Simulation summary

Sr2Au6ZnGe [C2/m]
functional: DFT-r2SCAN
imaginary part of the interband dielectric function at 3 eV: 6.5
imaginary part of the interband dielectric function at 5 eV: 4.3

In₅PrRh [#123]
functional: DFT-r2SCAN
imaginary part of the interband dielectric function at 3 eV: 13
imaginary part of the interband dielectric function at 5 eV: 6.6

Au₃Mg₄Sn [#166]
functional: DFT-r2SCAN
imaginary part of the interband dielectric function at 0.5 eV: 65
imaginary part of the interband dielectric function at 0.75 eV: 54
imaginary part of the interband dielectric function at 1 eV: 71
imaginary part of the interband dielectric function at 1.25 eV: 44
imaginary part of the interband dielectric function at 1.5 eV: 31
imaginary part of the interband dielectric function at 2 eV: 10

Mg2NiPt [I4/mmm]
functional: DFT-r2SCAN
imaginary part of the interband dielectric function at 3 eV: 9.3
imaginary part of the interband dielectric function at 5 eV: 5.0

AuGa₂Rh₃ [#123]
functional: DFT-r2SCAN
imaginary part of the interband dielectric function at 0.5 eV: 38
imaginary part of the interband dielectric function at 0.75 eV: 27
imaginary part of the interband dielectric function at 1 eV: 25
imaginary part of the interband dielectric function at 1.25 eV: 28
imaginary part of the interband dielectric function at 1.5 eV: 24
imaginary part of the interband dielectric function at 2 eV: 19

B₆PdSc₂ [#55]
functional: DFT-r2SCAN
imaginary part of the interband dielectric function at 3 eV: 12
imaginary part of the interband dielectric function at 5 eV: 7.5

CaIn₂LaPt₄ [#187]
functional: DFT-r2SCAN
imaginary part of the interband dielectric function at 3 eV: 9.5
imaginary part of the interband dielectric function at 5 eV: 6.7

Pd₂Ti [#139]
functional: DFT-r2SCAN
imaginary part of the interband dielectric function at 3 eV: 28
imaginary part of the interband dielectric function at 5 eV: 8.3

PdPtSb [Pnma]
functional: DFT-r2SCAN
imaginary part of the interband dielectric function at 0.5 eV: 71
imaginary part of the interband dielectric function at 0.75 eV: 35
imaginary part of the interband dielectric function at 1 eV: 34
imaginary part of the interband dielectric function at 1.25 eV: 26
imaginary part of the interband dielectric function at 1.5 eV: 21
imaginary part of the interband dielectric function at 2 eV: 14

B20 RhSn
functional: DFT-r2SCAN
imaginary part of the interband dielectric function at 0.5 eV: 20
imaginary part of the interband dielectric function at 0.75 eV: 50
imaginary part of the interband dielectric function at 1 eV: 29
imaginary part of the interband dielectric function at 1.25 eV: 16
imaginary part of the interband dielectric function at 1.5 eV: 17
imaginary part of the interband dielectric function at 2 eV: 22

FeNiRh₆ [#123]
functional: DFT-r2SCAN
imaginary part of the interband dielectric function at 0.5 eV: 141
imaginary part of the interband dielectric function at 0.75 eV: 95
imaginary part of the interband dielectric function at 1 eV: 80
imaginary part of the interband dielectric function at 1.25 eV: 50
imaginary part of the interband dielectric function at 1.5 eV: 45
imaginary part of the interband dielectric function at 2 eV: 34

TiPt6Zn [P4/mmm]
functional: DFT-r2SCAN
imaginary part of the interband dielectric function at 0.5 eV: 9.9
imaginary part of the interband dielectric function at 0.75 eV: 27
imaginary part of the interband dielectric function at 1 eV: 47
imaginary part of the interband dielectric function at 1.25 eV: 55
imaginary part of the interband dielectric function at 1.5 eV: 37
imaginary part of the interband dielectric function at 2 eV: 34